Computed values

compound	space group	case	theory	remark	result	measured
α-Sc	-	-	GGA-PBEsol	-	crystal density 3.157 g/cm^3; mean nearest-neighbour (NN) spacing 3.168 angstrom; lattice parameter along the a axis 3.279 angstrom; c 5.080 angstrom; average first-shell bond length around the Sc site 3.168 angstrom	density 2.99 g/cm³ (hexagonal, 298 K), a = 3.31 Å (hexagonal)
MgAl2Si2	P-3m1	neutral Si vacancy (VSi), Si-rich	r²SCAN	-	formation energy before relaxation 1.81 eV	-
NbSi2 in contact with AlP(001)	-	-	r2SCAN with HSE06 band edges	this method failed a lab check: a barrier's change between two contacts on one III–V crystal; this method failed a lab check: a barrier's change between two nitrides or other such compounds on Si or Ge	n-type Schottky barrier 0.715 eV; p-type Schottky barrier 1.54 eV	-
CoNi9Pt2	P4/mmm	-	r²SCAN	-	V_zz at the Co nucleus 4.54 ×10²¹ V/m²; cobalt electric field gradient (EFG) asymmetry parameter 0.00; size of the Co NMR quadrupolar coupling C_Q 46.1 MHz; highest Co NQR frequency 9.89 MHz	-
ScAgZn	P63/mmc	-	r²SCAN	-	imaginary part of the interband dielectric function at 0.5 eV 92; imaginary part of the interband dielectric function at 0.75 eV 63; imaginary part of the interband dielectric function at 1 eV 26; imaginary part of the interband dielectric function at 1.25 eV 16; imaginary part of the interband dielectric function at 1.5 eV 22; imaginary part of the interband dielectric function at 2 eV 13	-
MnFe2CoNi2	P4mm	(110) slab, 5.2 Å film	HSEsol	-	computed bandgap energy 0.00 eV	-
HgNbBr6	C2/m	-	HSE	-	largest sphere-integrated Nb moment magnitude 0.62 μ_B	-
HgZr4(PO4)6	R-3	-	r²SCAN	-	average atomic basin volume of mercury from Bader analysis 21.2 Å^3; average atomic basin volume of zirconium from Bader analysis 10.1 Å^3; average atomic basin volume of phosphorus from Bader analysis 2.8 Å^3; average atomic basin volume of oxygen from Bader analysis 16.8 Å^3	-
CoNi	C2	-	r²SCAN	-	occupation n_3d per Co atom 7.7; Co 3d-band center vs. E_F (occupied states) -2.90 eV; occupation n_3d per Ni atom 8.8; Ni 3d-band center vs. E_F (occupied states) -2.48 eV	-
LaCuSi3	Cmmm	-	r²SCAN	-	V_zz at the La nucleus 1.91 ×10²¹ V/m²; lanthanum electric field gradient (EFG) asymmetry parameter 0.78; size of the La NMR quadrupolar coupling C_Q 9.50 MHz; highest La NQR frequency 1.90 MHz; V_zz at the Cu nucleus -0.87 ×10²¹ V/m²; copper electric field gradient (EFG) asymmetry parameter 0.55	-
Zr6ON2	Pnnm	-	r²SCAN	-	crystal density 6.77 g/cm^3; formation energy with respect to competing phases 35 meV per atom; cohesive energy E_c 6.72 eV/atom; N(E_F) 0.70 per eV per atom	-
Li2ThPt2	I4/mmm	-	r²SCAN	-	magnetization M 0.00 μB/atom	-